DFT results

With r2SCAN+U, we obtain for V4KO10 [C2/m] a unit cell volume of 398.1 Å³, a number of formula units Z of 2 and a volume per atom of 13.27 Å³. Calculations on Ga2PbO4 [Ama2] with r2SCAN yield a unit cell volume (Z = 4) of 424.2 Å³. With CHGNet 0.3.0 (machine-learned potential), we obtain for FeTiLa2O6 [P4/mmm] a unit cell volume (Z = 1) of 123.9 Å³ and a volume per atom of 12.39 Å³. With r2SCAN, we obtain for Mn2Si3O8 [P2221] a conventional cell volume of 707.7 Å³ and a number of atoms in the cell of 52.